Computed values

Y2Pt4GeSi3 [P-4m2]
functional: r2SCAN
resistivity times mean free path along worst axis: 22.9 ×10⁻¹⁶ Ω m²

CaZrAs [P4/nmm]
functional: r2SCAN
resistivity times mean free path along worst axis: 728 ×10⁻¹⁶ Ω m²

Y2Cu2Si [C2/c]
functional: r2SCAN
resistivity times mean free path along worst axis: 29.5 ×10⁻¹⁶ Ω m²

W2Ir5Pt [Amm2]
functional: r2SCAN
resistivity times mean free path along worst axis: 13.9 ×10⁻¹⁶ Ω m²

VAu6Zn [P4/mmm]
functional: r2SCAN
resistivity times mean free path along worst axis: 28.7 ×10⁻¹⁶ Ω m²

CaLa2Bi2 [P4/mbm]
functional: r2SCAN+rVV10
resistivity times mean free path along worst axis: 124 ×10⁻¹⁶ Ω m²

GdNi4As2 [P42/mnm]
functional: r2SCAN
resistivity times mean free path along worst axis: 21.5 ×10⁻¹⁶ Ω m²

Ba2Rh3Bi5 [Ibam]
functional: r2SCAN+rVV10
resistivity times mean free path along worst axis: 41.9 ×10⁻¹⁶ Ω m²